Simulation summary

anatase TiO2, pair made of a F atom occupying an O lattice site and a N atom occupying an O lattice site by HSE06 → metastable transition level ε(+5/+4) measured from the VBM 2.48 eV, metastable transition level ε(+5/+4) measured down from the CBM 1.17 eV, metastable transition level ε(+4/+3) measured from the VBM 1.77 eV, metastable transition level ε(+4/+3) measured down from the CBM 1.87 eV, metastable transition level ε(+3/+2) measured from the VBM 2.53 eV, metastable transition level ε(+3/+2) measured down from the CBM 1.12 eV
Al2 Ca1 Se4 [#66] by HSE06 → calculated smallest valence-to-conduction band separation at the same k-point 4.06 eV, calculated band gap in the presence of spin-orbit coupling 3.85 eV
As1 Ge2 Hg2 P3 [#5], P on the As site, in the growth limit that most favours this defect by r²SCAN with HSE06 band edges (remark: Its formation energy is below zero at every Fermi level, so either the crystal takes up this defect in bulk, or a competing phase that would limit it isn't listed) → formation energy in the 0 charge state with the Fermi level at the valence band maximum -0.11 eV
Rb2TaTe3 [P-1] by r²SCAN+rVV10 → single-crystal elastic constant C24 6.2 GPa, single-crystal elastic constant C25 1.0 GPa, single-crystal elastic constant C26 1.9 GPa, single-crystal elastic constant C34 -2.7 GPa, single-crystal elastic constant C35 -1.5 GPa, single-crystal elastic constant C36 -0.3 GPa
O8 Rb8 Ru3 [#12] by r²SCAN+rVV10 → ρλ along the worst axis 609 ×10⁻¹⁶ Ω m², transport spin polarization -100 %
Co2 Fe1 Mn1 Ni4 [#25], biaxial ε∥ = -1.5%, (001) plane by PBEsol → net magnetic moment μ 1.34 Bohr magnetons per atom
Cs1 H6 Na1 Pt1 [#149] by r²SCAN → effective mass of electrons in the (001) plane 1.8 m0, me*[001] 0.93 m0
Al4 Cu1 Ir1 Ta4 [#38] by r²SCAN → enthalpy of formation -0.36 eV per atom
B2 Ir1 La1 Ru1 [#119], recoil-free γ-ray resonance absorption by iridium-193 by r²SCAN → chemical isomer shift of Ir relative to iridium metal 0.67 mm/s
C2 Ce5 Cl9 [#2] by r²SCAN+U → E_above_hull 0.0 meV atom⁻¹, density 4.45 g cm⁻³
Ba3 La1 S6 Y1 [#167] by r²SCAN+rVV10 and r²SCAN → electron polaron coupling constant α 3.19, electron polaron binding energy Ep 109 meV, effective LO phonon energy ħω_LO 33 meV
Mn2 Ru1 Te6 [#162] by r²SCAN+rVV10 → absolute local spin moment on Mn including SOC 3.63 μ_B, absolute local spin moment on Ru including SOC 0.34 μ_B
Ni1 Pt1 Rh6 [#123] by r²SCAN → density of states at the Fermi energy including spin-orbit interaction 1.13 per eV per atom, binding energy per atom relative to free atoms (SOC included) 5.15 eV per atom
Fe3 V5 [#123] by r²SCAN → V 3d orbital occupancy per atom 4.0, band center ε_3d − EF of occupied V states -2.00 eV, Fe 3d orbital occupancy per atom 6.7, band center ε_3d − EF of occupied Fe states -2.97 eV
FeRuGa [Cm] by PBEsol+DMFT (remark: not the ground state) → maximum dynamically screened moment of a d shell in the paramagnetic state 1.966 μ_B, instantaneous d-shell moment (maximum over sites) 2.435 μ_B
As6 Bi1 K3 Se12 [#147] by r²SCAN → density 4.33 g cm⁻³, energy above the convex hull of competing phases -16 meV atom⁻¹, cohesive energy of the solid 2.89 eV per atom